Q: What does DFT (r2SCAN) give for MgIn3Ga in #2?
A: The permittivity at 633 nm (ε1) is -37 and the permittivity at 633 nm (ε2) is 24.

Task: estimate the DFT (r2SCAN) result for Sc2Ru3Al in #194.
Answer: permittivity at 633 nm (ε1) -1.9 and permittivity at 633 nm (ε2) 25

Q: What does DFT (r2SCAN) give for Th2Cd3Pb3 in #47?
A: The permittivity at 633 nm (ε1) is -8.6 and the permittivity at 633 nm (ε2) is 17.

Q: What does DFT (r2SCAN) give for IrZn2 in #62?
A: The permittivity at 633 nm (ε1) is 6.6 and the permittivity at 633 nm (ε2) is 21.

Q: What does DFT (r2SCAN) give for Y4Ir4Ga in #12?
A: The permittivity at 633 nm (ε1) is -0.58 and the permittivity at 633 nm (ε2) is 19.

Q: What does DFT (r2SCAN) give for Ti2Ni9Sn in #123?
A: The permittivity at 633 nm (ε1) is -8.7 and the permittivity at 633 nm (ε2) is 35.

Q: What does r2SCAN+rVV10 give for Ba2GaAsP in Pmmn?
A: The permittivity at 633 nm (ε1) is 7.2 and the permittivity at 633 nm (ε2) is 5.0.

Task: estimate the DFT (r2SCAN) result for Mg6ZnSb in #38.
Answer: permittivity at 633 nm (ε1) -24 and permittivity at 633 nm (ε2) 33

Q: What does DFT (r2SCAN) give for MoGa5 in P6322?
A: The permittivity at 633 nm (ε1) is 15 and the permittivity at 633 nm (ε2) is 33.

Task: estimate the DFT (r2SCAN) result for CaCu6In6 in #71.
Answer: permittivity at 633 nm (ε1) -12 and permittivity at 633 nm (ε2) 28

Task: estimate the DFT (r2SCAN) result for Hf2TiNi9 in #123.
Answer: permittivity at 633 nm (ε1) 13 and permittivity at 633 nm (ε2) 53

Q: What does DFT (r2SCAN) give for CaAg4In2 in #166?
A: The permittivity at 633 nm (ε1) is -18 and the permittivity at 633 nm (ε2) is 9.5.

Q: What does DFT (r2SCAN) give for ZrRuIrIn in #216?
A: The permittivity at 633 nm (ε1) is 3.5 and the permittivity at 633 nm (ε2) is 24.

Task: estimate the DFT (r2SCAN) result for YNiAu in #12.
Answer: permittivity at 633 nm (ε1) -2.8 and permittivity at 633 nm (ε2) 21

Task: estimate the DFT (r2SCAN) result for BaCaMg in I4mm.
Answer: permittivity at 633 nm (ε1) -6.8 and permittivity at 633 nm (ε2) 7.4

Task: estimate the r2SCAN+U result for BiCu3O4 in #223.
Answer: permittivity at 633 nm (ε1) 6.6 and permittivity at 633 nm (ε2) 0.27

Q: What does r2SCAN+rVV10 give for TeSe in #87?
A: The permittivity at 633 nm (ε1) is -4.8 and the permittivity at 633 nm (ε2) is 10.

Task: estimate the DFT (r2SCAN) result for Sc2HfZr6 in #12.
Answer: permittivity at 633 nm (ε1) -2.5 and permittivity at 633 nm (ε2) 25

Task: estimate the DFT (r2SCAN) result for Sr2NiRh3Sb4 in P-4m2.
Answer: permittivity at 633 nm (ε1) -3.1 and permittivity at 633 nm (ε2) 9.2

Q: What does DFT (r2SCAN) give for Mg6PtIn2 in #189?
A: The permittivity at 633 nm (ε1) is -22 and the permittivity at 633 nm (ε2) is 24.

Q: What does DFT (r2SCAN) give for Mg3Ag4Ga2 in #12?
A: The permittivity at 633 nm (ε1) is -16 and the permittivity at 633 nm (ε2) is 21.

Q: What does DFT (r2SCAN) give for LaBi2O4Te in #123?
A: The permittivity at 633 nm (ε1) is 4.2 and the permittivity at 633 nm (ε2) is 0.74.

Task: estimate the DFT (r2SCAN) result for Rh2AuZn8 in #12.
Answer: permittivity at 633 nm (ε1) -5.0 and permittivity at 633 nm (ε2) 18

Q: What does DFT (r2SCAN) give for PtCu3Au2 in #65?
A: The permittivity at 633 nm (ε1) is -12 and the permittivity at 633 nm (ε2) is 16.